Simulation summary

Compound  Space group  Case  Theory  Remark  Result
La₂IrPt₃Ga₄  P4̄m2, no. 115  -  DFT (r2SCAN)  -  lanthanum 5d density of states at the Fermi energy per eV per lanthanum atom 0.93; lanthanum 4f density of states at the Fermi energy per eV per lanthanum atom 0.12; iridium 5d density of states at the Fermi energy per eV per iridium atom 0.40; platinum 5d density of states at the Fermi energy per eV per platinum atom 0.27; gallium 4s density of states at the Fermi energy per eV per gallium atom 0.066; gallium 4p density of states at the Fermi energy per eV per gallium atom 0.58
Cs₂HgFeBr₆  I4/mmm, no. 139  -  r2SCAN+U+rVV10  -  ΔE_hull 40 meV atom⁻¹; D_calc 4.93 g/cm3; formation enthalpy with spin-orbit coupling -1.244 eV per atom
zincblende CoN  -  under 9 GPa pressure  hybrid DFT (HSE06)  without LO-TO splitting  ω_max(Γ) 704 cm-1
ordered Hf₀.₅Zr₀.₅O₂  Pc, no. 7  silicon on the hafnium site next to tungsten on the hafnium site (Si_Hf–W_Hf), ordered alloy  DFT (r2SCAN)  some electrons of Si_Hf–W_Hf(-3) may be the host's own; some electrons of Si_Hf(-2) may be the host's own  binding energy of the complex (energy cost of separating the pair) for Si_Hf′′ + W_Hf′ -> (Si_Hf–W_Hf)′′′ 0.46 eV
C₁₅H₁₈Cl₂S₂  C2/c, no. 15  -  r2SCAN+rVV10  -  ΔHf -0.10 eV per atom
Y3Ti2N4  P-3m1  -  rev-vdW-DF2  -  volume 13.7 Å³/atom
Li/InGaP₂(110) Schottky junction  -  -  r2SCAN with HSE06 band edges  this method failed a lab check: a barrier's change between two contacts on one III–V crystal; this method failed a lab check: a barrier's change between two nitrides or other such compounds on Si or Ge  n-type SBH -0.16 eV; p-type SBH 1.89 eV
Ti₂MoN₃  Immm, no. 71  under 12 GPa pressure  DFT (r2SCAN)  -  volume 9.4 Å³/atom